[r2SCAN+rVV10] K3TiMn2P3S in Cm, (110) surface (remark: may be polar): γ_surf = 0.65 J/m²
[r2SCAN meta-GGA] Ti-Nb-Zn compound Ti2NbZn in Fm-3m, (110) surface: γ_surf = 1.94 J/m²
[TM] yttrium copper silicide YCuSi in P-6m2, (11-20) surface, 4.1 Å film (remark: doubtful: it includes the strain energy of another functional's geometry): γ_surf = 1.80 J/m²
[r2SCAN meta-GGA] Sc-Zr-Co-In compound Sc2Zr2Co2In5 in P2/m, (10-2) surface: γ_surf = 1.26 J/m²
[r2SCAN meta-GGA] titanium tantalum tungsten phosphide TiTa2WP4 in Pmm2, (015) surface: γ_surf = 2.28 J/m²
[r2SCAN meta-GGA] Li8NiPd3Si4 in P-43m, (110) surface, no spin: γ_surf = 1.02 J/m²
[r2SCAN meta-GGA] LiSiBO4(101) in Pc: γ_surf = 0.95 J/m²
[r2SCAN meta-GGA] strontium zirconium oxide SrZr2O5 in Cmcm, (021) surface: γ_surf = 1.01 J/m²